Calculated properties

formula & space group & functional & remark & result \\
\hline
CoFePt$_{2}$ & I$\bar{4}$m2 & PET-OMat-S (machine-learned potential) & not the ground state & conventional cell volume 110.1 Å³; number of formula units Z 2 \\
Y$_{2}$HfSiO$_{7}$ & Cm & MACE-MPA-0 (machine-learned potential) & - & conventional cell volume 328.1 Å³; number of formula units Z 2; volume per atom 14.92 Å³ \\
Ca$_{2}$CrO$_{3}$I & P4/nmm & LDA & - & volume of the unit cell 219.0 Å³; number of atoms in the cell 14; volume per atom 15.64 Å³ \\
iron(III) arsenate (FeAsO$_{4}$) & I4$_{1}$md & PET-OMat-S (machine-learned potential) & - & cell volume 237.3 Å³; number of formula units Z 4 \\
CaMg5Sn6 & C2/m & r2SCAN & - & cell volume 601.7 Å³; number of atoms in the cell 24 \\
GdHf$_{2}$SiC & Cmcm & PBE+U & - & cell volume V 391.6 Å³; number of formula units Z 4 \\
GeWTe$_{3}$ & P4/nmm & r2SCAN+rVV10 & - & volume of the conventional unit cell (Z = 2) 262.5 Å³ \\
KYS$_{2}$ & P$\bar{3}$m1 & PBEsol & - & volume of the unit cell 101.8 Å³; number of formula units Z 1; volume per atom 25.45 Å³ \\